Calculated properties

[DFT (PBEsol)] In4GaAsSb4 in R3m, at 6 GPa: min. optical phonon freq. at Γ (imag. as negative) = 17.34 cm⁻¹
[PET-OMat-S (machine-learned potential)] BiYO₄ in C2/c: min. optical phonon freq. at Γ (imag. as negative) = 98.29 cm⁻¹
[DFT (PBEsol)] HfSc₂S₄ in Cmmm: min. optical phonon freq. at Γ (imag. as negative) = 102.8 cm⁻¹
[hybrid DFT (HSE06)] SnZr₃O in Pm3̄m: min. optical phonon freq. at Γ (imag. as negative) = 95.80 cm⁻¹
[DFT (PBEsol)] GaB₂NAs₂ in P3m1, at 1.5 GPa: min. optical phonon freq. at Γ (imag. as negative) = 103.7 cm⁻¹
[PBEsol+D3] Ca₄As₂HBr in R3̄m: min. optical phonon freq. at Γ (imag. as negative) = 67.43 cm⁻¹
[DFT (PBEsol)] PbSnAu₂Ag₂O₄ in C2, +1% biaxial strain in the (001) plane, other dimensions held: min. optical phonon freq. at Γ (imag. as negative) = 25.46 cm⁻¹
[SOGGA11] ordered Hg₀.₇₅Mg₀.₂₅S in Amm2: min. optical phonon freq. at Γ (imag. as negative) = 28.46 cm⁻¹
[DFT (r2SCAN)] wurtz-kesterite ZnAg₂SiS₄, -2% uniaxial strain along [001]: min. optical phonon freq. at Γ (imag. as negative) = 34.19 cm⁻¹
[DFT-LDA] RhRbS₂ in R3̄m: min. optical phonon freq. at Γ (imag. as negative) = 89.64 cm⁻¹
[PET-OMat-S (machine-learned potential)] Cu₂MoTi₃ in P4/mmm: min. optical phonon freq. at Γ (imag. as negative) = 90.09 cm⁻¹
[BEEF-vdW] ZnTi₂Zr₃ in P4/mmm: min. optical phonon freq. at Γ (imag. as negative) = 81.57 cm⁻¹